[r2SCAN] Ca4LuO(BO3)3 in Cm: unit cell volume (36 atoms) = 439.2 Å³